First-principles data

formula & symmetry & functional & density of electronic states at ε$_{F}$ [per eV per atom] \\
\hline
InCo$_{8}$Hf$_{3}$ & P3m1, trigonal & r²SCAN & 0.95 \\
Mn$_{12}$U$_{2}$P$_{7}$ & P$\bar{6}$, hexagonal & r²SCAN & 0.70 \\
Ti$_{6}$C$_{2}$ON$_{3}$ & C2/m, monoclinic & r²SCAN & 0.26 \\
SnIrNiHf & F$\bar{4}$3m, cubic & r²SCAN & 0.62 \\
Os$_{2}$Lu & P6$_{3}$/mmc, hexagonal & r²SCAN & 0.96 \\
ScMgAu6 & C2/m & r²SCAN & 0.38 \\
SnInLa$_{6}$ & P4/mmm, tetragonal & r²SCAN & 1.11 \\
AlIr$_{2}$Sr$_{2}$Si & P4mm, tetragonal & r²SCAN & 0.45 \\
Pt$_{3}$PdSi$_{4}$ & Pm, monoclinic & r²SCAN & 0.23 \\
Ba2Ag4Sb3As & P-4m2 & r2SCAN+rVV10 & 0.37 \\
Mn22SiC6 & Fm-3m & r²SCAN & 0.70 \\
TiNb3N4 & Pm-3m & r²SCAN & 0.46 \\